CdI2-type HfTe2, pressurized to 1 GPa by HSE06+D3(BJ) -> DOS within ~0.2 eV of E_F 0.193 states/eV per atom, mean magnitude of the group velocity on the Fermi surface 5.011 10⁵ m/s
tetragonal NbIr4 in I4/m, tetragonal by LDA -> DOS within ~0.2 eV of E_F 0.829 states/eV per atom
tetragonal Mg6PtAg in I4/mmm, tetragonal by HISS+SOC -> DOS within ~0.2 eV of E_F 0.235 states/eV per atom
tetragonal Co2Ni(100) surface in I4/mmm, tetragonal, 4.9 Å thin film by PBEsol -> DOS within ~0.2 eV of E_F 1.065 states/eV per atom, spin polarization P close to the Fermi level -66.24 %, maximum local spin moment 1.859 Bohr magnetons
rhombohedral Sc4S in R-3m, rhombohedral, pressurized to 1 GPa by HISS -> DOS within ~0.2 eV of E_F 1.018 states/eV per atom
hexagonal Cu3O in P6322, hexagonal by LDA (VWN) -> DOS within ~0.2 eV of E_F 0.173 states/eV per atom
hexagonal InAu2Sb in P-6m2, hexagonal by LDA -> DOS within ~0.2 eV of E_F 0.350 states/eV per atom, mean magnitude of the group velocity on the Fermi surface 9.506 10⁵ m/s
tetragonal Pd4Cu in I4/mmm, tetragonal by PBEsol (remark: doubtful) -> DOS within ~0.2 eV of E_F 1.722 states/eV per atom
orthorhombic PdSi, -3% biaxial strain parallel to (001), zero out-of-plane strain by LDA -> DOS within ~0.2 eV of E_F 0.262 states/eV per atom, total energy per atom referenced to zero strain 34.27 meV atom⁻¹, average of the two in-plane principal stresses (tension taken as positive) -13.72 GPa
hexagonal LaAl in P63/mmc, hexagonal by HSE06 (remark: doubtful) -> DOS within ~0.2 eV of E_F 0.707 states/eV per atom
LaPt2SbAs in P4/nmm by r²SCAN+SOC -> DOS within ~0.2 eV of E_F 0.311 states/eV per atom
Co2Sn in P63/mmc by LDA -> DOS within ~0.2 eV of E_F 1.779 states/eV per atom, spin polarization P close to the Fermi level -59.11 %, maximum local spin moment 0.979 Bohr magnetons
rhombohedral LaCuO3 in R-3c, rhombohedral by PBEsol -> DOS within ~0.2 eV of E_F 0.264 states/eV per atom
tetragonal ScNiAlN(100) surface in P4/nmm, tetragonal, 8.3 Å thin film by HSE06 -> DOS within ~0.2 eV of E_F 0.338 states/eV per atom
tetragonal LaMnCoP2 in I-4m2, tetragonal by PBEsol -> DOS within ~0.2 eV of E_F 0.707 states/eV per atom, Hill-averaged shear modulus G_H 80.21 GPa, polycrystalline Young's modulus (Hill) 199.8 GPa, elastic constant C11 290.7 GPa, elastic constant C12 87.40 GPa, elastic constant C13 97.10 GPa
trigonal Ta2VC3 in P-3m1, trigonal by HSE06 -> DOS within ~0.2 eV of E_F 0.289 states/eV per atom, Hill-averaged shear modulus G_H 236.0 GPa, polycrystalline Young's modulus (Hill) 575.2 GPa, elastic constant C11 643.1 GPa, elastic constant C12 167.0 GPa, elastic constant C13 210.9 GPa
cubic NaAu3SnTe4 in P-43m, cubic by PBEsol (remark: doubtful) -> DOS within ~0.2 eV of E_F 0.542 states/eV per atom
trigonal Hg2Al3 in P-3m1, trigonal by sX-LDA -> DOS within ~0.2 eV of E_F 0.366 states/eV per atom
LaAg2Al3 in P6/mmm, on the lattice of LaPd2Al3 by PBEsol -> DOS within ~0.2 eV of E_F 0.276 states/eV per atom
tetragonal Ba2SrAlO in P4/mmm, tetragonal, in the unit cell of Ba2SrInO by LAK -> DOS within ~0.2 eV of E_F 0.652 states/eV per atom
orthorhombic V5Si in Cmmm, orthorhombic, -2% isotropic strain within the (001) plane by PBEsol -> DOS within ~0.2 eV of E_F 0.986 states/eV per atom, total energy per atom referenced to zero strain 7.913 meV atom⁻¹, average of the two in-plane principal stresses (tension taken as positive) -4.390 GPa
hcp Cu, +4.5% isotropic strain within the (0001) plane by sX-LDA -> DOS within ~0.2 eV of E_F 0.211 states/eV per atom, mean magnitude of the group velocity on the Fermi surface 15.14 10⁵ m/s
TaTiSb in P4/nmm by LDA -> DOS within ~0.2 eV of E_F 0.722 states/eV per atom
tetragonal VNb3C2N2 in P4/mmm, tetragonal by PBEsol -> DOS within ~0.2 eV of E_F 0.513 states/eV per atom, Hill-averaged shear modulus G_H 192.7 GPa, polycrystalline Young's modulus (Hill) 483.2 GPa, elastic constant C11 740.4 GPa, elastic constant C12 106.7 GPa, elastic constant C13 138.9 GPa